Calculated properties

LAK predicts that TiSi2Se6 (space group P-31m, #162) has a unit cell volume (Z = 1) of 192.0 Å³.

SevenNet-l3i5 (machine-learned potential) predicts that LiCuGa2Se4 (space group I-4, #82) has a unit cell volume (16 atoms) of 371.0 Å³.

DFT (r2SCAN) predicts that Na4Ga3N3 (space group P3m1) has a unit cell volume of 369.0 Å³, a number of formula units Z of 2 and a volume per atom of 18.45 Å³.

PET-OMat-S (machine-learned potential) predicts that SrMg2PAs (space group P3m1, #156) has a unit cell volume (Z = 1) of 122.4 Å³ and a volume per atom of 24.48 Å³.

PET-OMat-S (machine-learned potential) predicts that FeIr2Ni (space group P4/mmm, #123) (remark: not the ground state) has a unit cell volume of 51.81 Å³, a number of atoms in the cell of 4 and a volume per atom of 12.95 Å³.

PET-MAD-S 1.6 (machine-learned potential) predicts that Sc4BiAs2Te (space group Cmmm, #65) has a unit cell volume of 374.3 Å³ and a number of atoms in the cell of 16.

DFT (r2SCAN) predicts that TaReGe (space group P-62m, #189) has a unit cell volume (Z = 3) of 138.9 Å³.

DFT (r2SCAN) predicts that Sn(PO4)F·H2O (space group P21/c, #14) has a unit cell volume of 471.6 Å³ and a number of atoms in the cell of 40.